{"compound": "manganese metasilicate", "space_group": "C2/c", "method": "HSE06", "calculated E_g [eV]": 4.21}
{"compound": "CuDy3SiS7", "space_group": "P6_3", "method": "r2SCAN", "⟨V_Bader⟩(Dy) [Å³]": 15.6, "⟨V_Bader⟩(Cu) [Å³]": 12.5, "⟨V_Bader⟩(Si) [Å³]": 5.3, "⟨V_Bader⟩(S) [Å³]": 25.0}
{"compound": "Nb5Rh4Pd", "space_group": "P4/mmm", "method": "r2SCAN", "incompressibility [GPa]": 229}
{"compound": "NiSi3P3", "space_group": "P2_1", "method": "r2SCAN", "mean atomic volume [Å^3/atom]": 15.9}